tetragonal NbMo2Cu in #123 by HISS → unit cell volume 60.16 Å³, number of formula units Z 1, volume per atom 15.04 Å³